Calculated properties

LiVPtZn in F-43m
functional: PET-OMat-S+D3(BJ) (machine-learned potential)
conventional cell volume (Z = 4): 208.2 Å³
volume per atom: 13.01 Å³

Au2CuPSe4 in I-4
functional: DFT (PBEsol)
unit cell volume (Z = 2): 359.7 Å³